Simulation summary

BiCrTiO₆ (space group P4₂nm), temp. 600 K by r²SCAN+U -> lattice thermal conductivity 4.7 W/(m K), isotopically pure lattice thermal conductivity 4.7 W/(m K), lattice thermal conductivity in 100 nm grains 3.5 W/(m K), lattice thermal diffusivity 1.4 mm²/s, isochoric heat capacity 3.37 MJ/(m³ K), heat capacity weighted anharmonic linewidth percent of frequency 3.8
Pd₆Al₅ (space group Immm) by r2SCAN -> states at the Fermi level per eV per atom of its element (Pd 4d) 0.22, states at the Fermi level per eV per atom of its element (Al 3p) 0.32
ternary skutterudite Rh2Ge3Se3 (space group R-3), interstitial H, in the growth that favours it most by r²SCAN with HSE06 band edges -> formation energy with Fermi level in mid gap 1.05 eV
Sr₅V₃O₁₂(O₂) (space group P6₃/m), temp. 300 K by r2SCAN -> frequency below which heat is carried (50%) 55 cm-1, frequency below which heat is carried (90%) 235 cm-1
LiCa₃OsO₆ (space group R-3c) by rVV10 -> longitudinal speed of sound 5.92 km/s, transverse speed of sound 3.29 km/s, Debye temperature 469 K
COSe (space group R3m), at 1 GPa by HSE06+BSE -> binding energy of the lowest direct exciton 2.880 eV, energy of the lowest bright exciton 4.292 eV
Ag₂CuFeO₄ (space group P2/m) by r²SCAN+U -> energy above hull 8 meV/atom, density 6.86 g/cm³
LiCo₂F₆ (space group P4₂nm) by r²SCAN+U -> distance to the next valence band of its spin 0.10 eV
BaDyFe₄O₇ (space group P2₁) by r²SCAN+U shifted to the HSE06 gap -> refractive index at 589 nm (at 42° from c) 2.16, refractive index at 589 nm (at 43° from a) 2.26, refractive index at 589 nm (along b) 2.29
Rb₂NaPaTe₄ (space group P2/m) by r²SCAN+rVV10 -> rms displacement along one axis at 0 K (Rb) 0.056 Å, rms displacement along one axis at 0 K (Na) 0.078 Å, rms displacement along one axis at 0 K (Pa) 0.033 Å, rms displacement along one axis at 0 K (Te) 0.043 Å
Rb₂Te₂ (space group P-62m) by r2SCAN -> calculated band gap 0.78 eV
CsAgO (space group I4/mmm), Ag-on-Cs antisite (Ag_Cs), at the defect's most favorable μ limit by r²SCAN+rVV10 with HSE06 band edges (remark: further charges may be stable) -> formation energy with Fermi level in mid gap 1.47 eV